Computed values

Calculations on the Hf5Ge3(10-10)/cubic ZnS(110) contact with r2SCAN+rVV10 with HSE06 band edges (remark: this method failed a lab check: a barrier's change between two metals on one substrate) yield an electron barrier of 0.884 eV and a hole barrier of 2.52 eV.
Calculations on amorphous P0.9Al0.1O2.4 on GaN with r2SCAN with hybrid band edges (remark: a learned potential made the glass; this method failed a lab check: barrier for electrons) yield an electron barrier of 5.166 eV.
With r2SCAN with HSE06 band edges, we obtain for CoGa/InP(001) (remark: this method failed a lab check: a barrier's change between two contacts on one III–V crystal; this method failed a lab check: a barrier's change between two nitrides or other such compounds on Si or Ge) an electron barrier of 0.39 eV and a hole barrier of 0.94 eV.
Calculations on the ZrB12(100)/YTaO4(001) contact with r2SCAN+rVV10 with HSE06 band edges (remark: this method failed a lab check: a barrier's change between two metals on one substrate) yield an electron barrier of 1.01 eV and a hole barrier of 4.62 eV.
Calculations on Ru2P/diamond(001) with r2SCAN with HSE06 band edges (remark: this method failed its lab check) yield an electron barrier of 4.28 eV and a hole barrier of 1.02 eV.
With r2SCAN+rVV10 with HSE06 band edges, we obtain for the ScPt(110)/ZnSnAs2(110) contact (remark: this method failed a lab check: a barrier's change between two metals on one substrate) an electron barrier of -0.07 eV and a hole barrier of 0.71 eV.
With r2SCAN with HSE06 band edges, we obtain for VSi2/ZnSe(001) (remark: this method failed a lab check: a barrier's change between two contacts on one III–V crystal; this method failed a lab check: a barrier's change between two nitrides or other such compounds on Si or Ge) an electron barrier of 0.71 eV and a hole barrier of 1.58 eV.
Calculations on Mo2B on α-Ga2O3(11-20) with r2SCAN with HSE06 band edges (remark: this method failed its lab check) yield an electron barrier of 0.35 eV and a hole barrier of 4.28 eV.
Calculations on the Cu(100)/Cu2WS4(001) contact with r2SCAN+rVV10 with HSE06 band edges (remark: this method failed a lab check: a barrier's change between two metals on one substrate) yield an electron barrier of 0.556 eV and a hole barrier of 1.75 eV.
Calculations on the VH2(111)/Sr2Sn(100) contact with r2SCAN+rVV10 with HSE06 band edges (remark: this method failed a lab check: a barrier's change between two metals on one substrate) yield an electron barrier of 0.56 eV and a hole barrier of -0.03 eV.
Calculations on Fm-3m Ag(100) on I-42d MgSiAs2(110), fit 3 with r2SCAN+rVV10 with HSE06 band edges (remark: this method failed a lab check: a barrier's change between two metals on one substrate) yield an electron barrier of 0.848 eV and a hole barrier of 0.909 eV.
With r2SCAN+rVV10 with HSE06 band edges, we obtain for the Pt2Si3(0001)/CaCd2P2(0001) contact (remark: this method failed a lab check: a barrier's change between two metals on one substrate) an electron barrier of 0.690 eV and a hole barrier of 0.928 eV.
With r2SCAN+rVV10 with HSE06 band edges, we obtain for Fm-3m Ag(111) on P42/nmc ZrO2(100), fit 4 (remark: this method failed a lab check: a barrier's change between two metals on one substrate) an electron barrier of 2.11 eV and a hole barrier of 3.58 eV.
With r2SCAN with HSE06 band edges, we obtain for Hf2Pd/Si(111) (remark: this method failed its lab check) an electron barrier of 0.30 eV and a hole barrier of 0.82 eV.
Calculations on MnB on β-Ga2O3(001) with r2SCAN with HSE06 band edges (remark: this method failed its lab check) yield an electron barrier of 0.28 eV and a hole barrier of 3.91 eV.
With r2SCAN+rVV10 with HSE06 band edges, we obtain for the VN(100)/Sc2Si2O7(010) contact (remark: this method failed a lab check: a barrier's change between two metals on one substrate) an electron barrier of 2.39 eV and a hole barrier of 4.00 eV.
Calculations on Pd3Sn/AlP(110) with r2SCAN with HSE06 band edges (remark: this method failed its lab check) yield an electron barrier of 0.74 eV and a hole barrier of 1.52 eV.
Calculations on the TiN(100)/Ba3V2O8(0001) contact with r2SCAN+rVV10 with HSE06 band edges (remark: this method failed a lab check: a barrier's change between two metals on one substrate) yield an electron barrier of 0.414 eV and a hole barrier of 4.93 eV.
With r2SCAN+rVV10 with HSE06 band edges, we obtain for ZrS2 monolayer in contact with RhTe2 (remark: this method failed a lab check: a barrier's change between two contacts, against spectra) an electron barrier of 0.316 eV and a hole barrier of 1.67 eV.
With r2SCAN+rVV10 with HSE06 band edges, we obtain for the TbTe(100)/6H SiC(10-10) contact (remark: this method failed a lab check: a barrier's change between two metals on one substrate; 4f levels left out) an electron barrier of 1.38 eV and a hole barrier of 1.53 eV.
With r2SCAN+rVV10 with HSE06 band edges, we obtain for monolayer MoS2 on Pd(111) (remark: this method failed a lab check: a barrier's change between two contacts, against spectra) an electron barrier of 0.918 eV and a hole barrier of 1.159 eV.
Calculations on Fm-3m Co2FeSi(100) on C2/m Al2O3(100) with r2SCAN+rVV10 with HSE06 band edges (remark: this method failed a lab check: a barrier's change between two metals on one substrate) yield an electron barrier of 1.94 eV and a hole barrier of 4.70 eV.
Calculations on Zr3Si2/Si(111), with segregated Te with r2SCAN with HSE06 band edges (remark: this method failed its lab check) yield an electron barrier of 0.09 eV and a hole barrier of 1.03 eV.
With hybrid DFT (HSE06), we obtain for interstitial fluorine segregated at the NiGe(010)/Ge(001) interface (1.55×10¹⁴ per cm²) (remark: another sort of site lies lower; a lone dopant may differ; an idealized interface; the same calculation in r2SCAN failed its lab check) an electron barrier of 0.48 eV and a hole barrier of 0.27 eV.
Calculations on the 1T'-MoTe2(001)/Rb2HgO2(001) contact with r2SCAN+rVV10 with HSE06 band edges (remark: this method failed a lab check: a barrier's change between two metals on one substrate) yield an electron barrier of 2.65 eV and a hole barrier of 0.75 eV.
Calculations on the Ir(100)/LiH(100) contact, coincidence cell 2 with r2SCAN+rVV10 with HSE06 band edges (remark: this method failed a lab check: a barrier's change between two metals on one substrate) yield an electron barrier of 0.234 eV and a hole barrier of 3.73 eV.
With r2SCAN+rVV10 with HSE06 band edges, we obtain for the W5Si3(100)/BaHI(001) contact (remark: this method failed a lab check: a barrier's change between two metals on one substrate) an electron barrier of 1.43 eV and a hole barrier of 2.07 eV.
With r2SCAN+rVV10 with HSE06 band edges, we obtain for the PtSn(10-11)/RbLuS2(0001) contact (remark: this method failed a lab check: a barrier's change between two metals on one substrate) an electron barrier of 3.01 eV and a hole barrier of 0.23 eV.
With r2SCAN with HSE06 band edges, we obtain for Nb3Ir on diamond(001) (remark: this method failed its lab check) an electron barrier of 3.79 eV and a hole barrier of 1.51 eV.
Calculations on Ti2Pd/InGaAs2(001) with r2SCAN with HSE06 band edges (remark: this method failed its lab check) yield an electron barrier of -0.23 eV and a hole barrier of 0.75 eV.
With r2SCAN+rVV10 with HSE06 band edges, we obtain for Ir(111) on TeO2(101) (paratellurite structure) an electron barrier of 2.14 eV.
Calculations on substitutional Ni on the Ti site at the C49-TiSi2(021)/Si(110) interface (1.19×10¹⁴ per cm²) with DFT (r2SCAN) (remark: another sort of site lies lower; a nearly equal site gives another shift; an idealized interface; this method failed its lab check) yield an electron barrier of 0.59 eV and a hole barrier of 0.19 eV.